First-principles data

Within PET-MAD-S 1.6 (machine-learned potential), α-molybdenum diboride (under 8 GPa pressure) is found to have a lowest optical phonon at the zone centre (negative if imaginary) of 343.7 cm⁻¹.

tetragonal MgSnP (P4/nmm, tetragonal) was studied in MACE-MPA-0 (machine-learned potential), where its lowest optical phonon at the zone centre (negative if imaginary) equals 38.61 cm⁻¹.

Within GGA-PBEsol, TaSiC2 (P-4m2) is found to have a lowest optical phonon at the zone centre (negative if imaginary) of 82.69 cm⁻¹.

Within PET-MAD-S 1.6 (machine-learned potential), trigonal MoZr₂N₃ (P3̄m1, trigonal) is found to have a lowest optical phonon at the zone centre (negative if imaginary) of 126.1 cm⁻¹.

LaYO3 (P-6m2) was studied in PET-OMAD-S (machine-learned potential), where its lowest optical phonon at the zone centre (negative if imaginary) equals 81.92 cm⁻¹.

fluorite-type niobium dihydride (+2.4% uniaxial deformation along [001]) was studied in PET-OMat-S (machine-learned potential), where its lowest optical phonon at the zone centre (negative if imaginary) equals 1060 cm⁻¹.

Within MACE-MPA-0 (machine-learned potential), tetragonal MgFeTe₂ (P4̄m2, tetragonal) (remark: not the ground state) is found to have a lowest optical phonon at the zone centre (negative if imaginary) of 55.28 cm⁻¹.

Within GGA-PBE, GaAlSb2 (P-4m2) (remark: doubtful: the result may have an error that comes from the set-up or the analysis) is found to have a lowest optical phonon at the zone centre (negative if imaginary) of -67.49 cm⁻¹.

Within PET-OMAD-S (machine-learned potential), orthorhombic TiHfSiGe (Cmm2, orthorhombic) is found to have a lowest optical phonon at the zone centre (negative if imaginary) of -50.22 cm⁻¹.

Within PET-OMAD-S (machine-learned potential), trigonal HgZn₂S₃ (P3m1, trigonal) is found to have a lowest optical phonon at the zone centre (negative if imaginary) of 33.66 cm⁻¹.

Within GGA-PBEsol, half-Heusler ScPdSb (F-43m) (at 1.5 GPa) is found to have a lowest optical phonon at the zone centre (negative if imaginary) of 177.6 cm⁻¹, a mean lattice thermal conductivity at 300 K of 15.15 W/(m K) and a mean lattice thermal conductivity at 300 K with a single isotope of each element of 15.56 W/(m K).

Within GGA-PBEsol, tetragonal BeZnS₂ (P4̄m2, tetragonal) (-1.2% uniaxial deformation along [100]) is found to have a lowest optical phonon at the zone centre (negative if imaginary) of 142.1 cm⁻¹, a mean lattice thermal conductivity at 300 K of 30.55 W/(m K), a lattice thermal conductivity across the c axis at 300 K of 33.96 W/(m K), a lattice thermal conductivity along the c axis at 300 K of 23.74 W/(m K) and a mean lattice thermal conductivity at 300 K with a single isotope of each element of 34.08 W/(m K).